{"formula": "Ag2Ru5", "sg": "I4/mmm, No. 139", "xc": "MACE-MPA-0 (machine-learned potential)", "unit-cell volume [Å³]": 211.0, "number of atoms in the cell": 14}
{"formula": "rock-salt NaF", "sg": "Fm-3m, No. 225", "xc": "GGA-PBEsol", "unit cell volume [Å³]": 99.13, "number of atoms in the cell": 8}
{"formula": "Cu6Cr2O8BrCl", "sg": "P4mm, No. 99", "xc": "LDA", "volume of the unit cell [Å³]": 210.5, "number of formula units Z": 1}
{"formula": "Ni4Ga3Ge4", "sg": "R-3m, No. 166", "xc": "r²SCAN", "unit cell volume (hexagonal axes, Z = 3) [Å³]": 477.8}